HfSbSc (P4/nmm, no. 129) was studied in PET-OMAD-S (machine-learned potential), where its cell volume (Z = 2) equals 132.9 Å³ and its volume per atom equals 22.16 Å³.
YFeB (P4/nmm) was studied in r2SCAN+rVV10, where its cell volume (6 atoms) equals 94.38 Å³.
Hf7Ti5Sb4As2 (Immm) was studied in r²SCAN, where its cell volume (36 atoms) equals 700.2 Å³.
Within LDA, AsBeNa (P63/mmc, no. 194) is found to have a cell volume (Z = 2) of 106.0 Å³.
ScGeSe3 (Cmc21) was studied in HSE06+D3, where its cell volume (20 atoms) equals 452.4 Å³.
Within r²SCAN, MnNb3Ru4 (Pmmm, no. 47) is found to have a cell volume (Z = 1) of 122.8 Å³.
Ga4Ge3O12 (Pnma) was studied in HSE06, where its cell volume equals 880.1 Å³ and its number of formula units Z equals 4.
AlGeS3 (R-3) was studied in r2SCAN+rVV10, where its cell volume (hexagonal axes, Z = 6) equals 594.3 Å³.